Computed values

Task: estimate the r2SCAN+rVV10 result for LaNpTe6 in Amm2.
Answer: density of states at the Fermi level with spin-orbit coupling 0.48 per eV per atom